* ordered Mg0.5Hg0.5S in Cm: r²SCAN shifted to the HSE06 gap computed absorption onset relative to the band gap 0.03 eV, absorption threshold for vertical transitions at α = 10 μm⁻¹ 3.06 eV, linear absorption coefficient (direct transitions, 589 nm) 1.6 per μm, photovoltaic efficiency limit of a 0.5 μm film from direct optical transitions 20.5 %
* Hf3Zr2TiPd6 in Cmm2: PBEsol V/N 17.5 Å3/atom
* LuWO4Cl in P-1, electron transport: HSE06+SOC (S²σ/τ)_max at T = 300 K 5.3 ×10¹⁰ W/(m K² s), (S²σ/τ)_max at T = 600 K 13 ×10¹⁰ W/(m K² s), (S²σ/τ)_max at T = 900 K 18 ×10¹⁰ W/(m K² s)
* Sr3ZnSn3 in C2/m: r2SCAN (remark: metallic, and in good metals electrons carry most of the heat) B/G 1.44, longitudinal elastic wave velocity (v_l) 3.79 km s⁻¹, speed of sound (transverse waves) 2.27 km s⁻¹, average speed of sound 2.52 km s⁻¹, Debye temperature θ_D 238 K, minimum lattice thermal conductivity κ_min 0.47 W m⁻¹ K⁻¹